First-principles data

NbNaK2O4 (I-4) / r2SCAN / calculated direct band gap: 4.86 eV
SnZnAsSb (I2_12_12_1), cadmium at the zinc position, 1 in 10 / r2SCAN / a-axis lattice constant: 6.103 Å / b-axis lattice constant: 6.113 Å / c lattice constant: 12.31 Å / average distance from the impurity site to the 4 nearest atoms: 2.715 Å / relative variation of the volume per atom: 1.110 %
ordered Si0.4Ge0.6 (R3m), at 6 GPa / HSE06 / volumetric strain: -6.072 %
GaCuTi2 (P4/mmm) / r2SCAN / average interband ε₂ between 800 and 2500 nm: 30
Cr2BaO4 (Pmmn), at 600 K / r2SCAN+U / 50% quantile of the κ_L-weighted phonon frequency distribution for a 100 nm grain size: 175 cm-1 / 90% quantile of the κ_L-weighted phonon frequency distribution for a 100 nm grain size: 296 cm-1
ordered Sr2NBr0.8Cl0.2 (R-3m) / r2SCAN / ab-plane hole mass: 11 m₀
U3Na2S8 (C2/m) / r2SCAN+rVV10 / magnetic moment per atom: 0.2 μB/atom
In4AsP3 (P-43m) / r2SCAN+rVV10 / V/N: 26 Å^3/atom